Computed values

[HSE] ZrMgK2Se3S in P1, triclinic: volume of the conventional unit cell = 407.7 Å³, number of formula units Z = 2
[r²SCAN] ReCoO4Br in R3m, rhombohedral: volume of the conventional unit cell (hexagonal axes, Z = 3) = 432.0 Å³, volume per atom = 20.57 Å³